formula & symmetry & theory & unit cell volume (hexagonal axes) [Å³] & number of formula units Z \\
\hline
MgCdZn$_{3}$Te$_{5}$ & R3m, rhombohedral & GGA-PBEsol & 905.5 & 3 \\